A N dopant on an O site in SrLaMgTaO6 in Pc (site at 0.5 0.03 0.71, multiplicity 2, Wyckoff letter a) was studied in r2SCAN with HSE06 band edges (remark: further charges may be stable), where its zero-phonon line for electron capture in charge state 0 equals 3.71 eV, its relaxation energy for electron capture in charge state 0 equals 1.33 eV, its mean phonon energy ħω for electron capture at q = 0 equals 51 meV, its lower bound on the Huang–Rhys factor S for electron capture in charge state 0 equals 25.9 and its peak emission energy Eem for electron capture at charge 0 (if radiative) equals 2.38 eV.
Within r2SCAN with HSE06 band edges, C on P's site in ZnP4 in P41212 (site 8b at 0.07 0.68 0.8) (remark: further charges may be stable) is found to have a zero-phonon line for electron capture in charge state 0 of 1.00 eV, a relaxation energy for electron capture in charge state 0 of 0.36 eV, a mean phonon energy ħω for electron capture at q = 0 of 25 meV, a classical NMP barrier (e⁻ capture, initial charge state 0) of 0.28 eV, a peak emission energy Eem for electron capture at charge 0 (if radiative) of 0.64 eV and a PL band width W(300 K) for electron capture by the 0 state of 0.33 eV.